{"compound": "cubic Y2CaSe4", "space_group": "Fd-3m, #227", "method": "r2SCAN+rVV10", "cell volume [Å³]": 1699, "number of formula units Z": 8, "volume per atom [Å³]": 30.34}
{"compound": "orthorhombic Al5Ti3", "space_group": "Pmmm, #47", "method": "MACE-MPA-0 (machine-learned potential)", "cell volume [Å³]": 127.6, "number of atoms in the cell": 8, "volume per atom [Å³]": 15.95}
{"compound": "monoclinic Sc8Te11Se", "space_group": "C2, #5", "method": "r2SCAN meta-GGA", "cell volume (40 atoms) [Å³]": 1197}
{"compound": "cubic AgAl5Se8", "space_group": "F-43m, #216", "method": "HSE06 hybrid DFT", "cell volume [Å³]": 1223, "number of atoms in the cell": 56}